{"compound": "Be4IrAl", "space_group": "F-43m", "method": "HSE06", "unit cell volume (24 atoms) [Å³]": 224.6, "volume per atom [Å³]": 9.357}
{"compound": "InGaAsBi", "space_group": "R3m", "method": "PBEsol", "unit cell volume (hexagonal axes) [Å³]": 358.8, "number of atoms in the cell": 12}